With r2SCAN, we obtain for rhombohedral Ca2MgZn9 [R-3m] a formation energy of -0.16 eV per atom.
Calculations on tetragonal Nb5Ru10ZnB4 [P4/m] with r2SCAN yield a formation energy of -0.50 eV per atom.
Calculations on monoclinic Sr3Au4Al2 [C2/m] with r2SCAN yield a formation energy of -0.73 eV per atom.
With N12, we obtain for rhombohedral Ca2Ni6SiC [R-3m] (remark: doubtful: it includes the strain energy of another functional's geometry) a formation energy of -0.32 eV per atom.
With optB88-vdW, we obtain for AgMg2GaSe4 [I-42m] (remark: doubtful: it includes the strain energy of another functional's geometry) a formation energy of -0.88 eV per atom.
With r2SCAN, we obtain for ScGa3Se4Te2 [C2] a formation energy of -0.63 eV per atom.
With r2SCAN, we obtain for hexagonal Mg6AgTl [P-6m2] a formation energy of -0.07 eV per atom.
Calculations on hexagonal Dy6FeSb2 [P-62m] with r²SCAN+rVV10 yield a formation energy of -0.65 eV per atom.
Calculations on CrAg4 [P-1] with BEEF-vdW (remark: doubtful: it includes the strain energy of another functional's geometry) yield a formation energy of 0.25 eV per atom.
With r2SCAN, we obtain for a random alloy of Mo1.5Ta0.5B [I4/mcm] (remark: The cell didn't keep the structure that is given, since the atoms of one kind of site moved 0.20 Å together, so its values are those of a distorted form) a formation energy of -0.41 eV per atom.
Calculations on monoclinic Sr5AgO6 [C2/m] with PBEsol yield a formation energy of -2.31 eV per atom.
Calculations on rhombohedral Ba2LaIr [R3m] with r2SCAN yield a formation energy of -0.34 eV per atom.